DFT results

| Formula | Symmetry | Theory | Remark | Volume of the conventional unit cell [Å³] | Number of formula units Z | Volume per atom [Å³] |
|---|---|---|---|---|---|---|
| Ba₂FeNbO₆ | P4/mmm | DFT-PBEsol | not the ground state | 131.6 | 1 | 13.16 |